DFT results

compound & space group & method & result \\
\hline
L12 Ga$_3$Sc & Pm$\bar{3}$m & PBE & cell volume (Z = 1) 69.92 Å³ \\
titanium carbide (Ti$_3$C) & Immm & HSEsol & volume of the conventional unit cell (Z = 2) 112.6 Å³ \\
Ruddlesden-Popper Ba2ZrO4 & I4/mmm & PBEsol & unit cell volume (14 atoms) 231.8 Å³ \\
barium palladium germanide (BaPdGe$_3$) & I4mm & SevenNet-l3i5 (machine-learned potential) & unit cell volume (Z = 2) 225.4 Å³ \\
palladium telluride (Pd$_3$Te$_4$) & C2/m & PBEsol & unit-cell volume (Z = 2) 317.9 Å³ \\
magnesium copper oxide (Mg$_2$CuO$_3$) & Immm & MACE-MPA-0 (machine-learned potential) & unit cell volume 115.5 Å³; number of atoms in the cell 12 \\
Mg-Pd-Al compound Mg$_5$Pd$_6$Al & Immm & r2SCAN & volume of the conventional unit cell (24 atoms) 370.1 Å³ \\
Ta2C & R-3m & PET-OMat-S (machine-learned potential) & cell volume (hexagonal axes, 9 atoms) 126.6 Å³ \\